| Formula | Space group | Theory | Result |
|---|---|---|---|
| iron cobalt boride FeCoB2 | P21/m | DFT (r2SCAN) | shear modulus 158 GPa; Young's modulus of elasticity 396 GPa; Poisson ratio (ν) 0.26; theoretical density 7.24 g/cm^3; B 270 GPa; A^U 0.24 |
| TlBa2LaCu2O7 | Pmm2 | DFT (r2SCAN) | shear modulus 53.6 GPa; Young's modulus of elasticity 138 GPa; Poisson ratio (ν) 0.29; theoretical density 7.32 g/cm^3; B 108 GPa; A^U 0.16 |
| Nb-W-Mo compound NbW2Mo5 | I4/mmm | DFT (r2SCAN) | shear modulus 126 GPa; Young's modulus of elasticity 326 GPa; Poisson ratio (ν) 0.30; theoretical density 12.2 g/cm^3; B 272 GPa; A^U 0.21 |
| Ti-Pd-Cu compound TiPd3Cu | Cmcm | DFT (r2SCAN) | shear modulus 70.6 GPa; Young's modulus of elasticity 187 GPa; Poisson ratio (ν) 0.33; theoretical density 10 g/cm^3; B 181 GPa; A^U 0.70 |
| Sc-Mg-Cu-Al compound ScMgCu4Al2 | P4/mmm | DFT (r2SCAN) | shear modulus 51.8 GPa; Young's modulus of elasticity 134 GPa; Poisson ratio (ν) 0.30; theoretical density 5.48 g/cm^3; B 111 GPa; A^U 0.89 |
| Ba4CaMg3 | Pmmm | DFT (r2SCAN) | shear modulus 8.4 GPa; Young's modulus of elasticity 21.1 GPa; Poisson ratio (ν) 0.26; theoretical density 3.07 g/cm^3; B 14.7 GPa; A^U 3.8 |
| lithium dichromate | C2/c | DFT (r2SCAN) | shear modulus 21 GPa; Young's modulus of elasticity 52 GPa |
| Fe14ZnGe | Cmmm | DFT (r2SCAN) | shear modulus 62 GPa; Young's modulus of elasticity 166 GPa |
| praseodymium nickel germanide PrNiGe3 | Cmmm | DFT (r2SCAN) | shear modulus 71.1 GPa; Young's modulus of elasticity 173 GPa; Poisson ratio (ν) 0.22; theoretical density 7.33 g/cm^3; B 100 GPa; A^U 0.10 |
| C7H5AgN2 | P21/c | r2SCAN+rVV10 | shear modulus 8.6 GPa; Young's modulus of elasticity 22.9 GPa; Poisson ratio (ν) 0.33; theoretical density 2.52 g/cm^3; B 16.7 GPa; A^U 12 |
| Cu-Au-In compound CuAuIn | Imma | DFT (r2SCAN) | shear modulus 29.6 GPa; Young's modulus of elasticity 81.4 GPa; Poisson ratio (ν) 0.37; theoretical density 12 g/cm^3; B 106 GPa; A^U 0.86 |
| Ba5V3O12Cl | P63/m | DFT (r2SCAN) | shear modulus 29.5 GPa; Young's modulus of elasticity 76.1 GPa; Poisson ratio (ν) 0.29; theoretical density 4.71 g/cm^3; B 60.3 GPa; A^U 0.07 |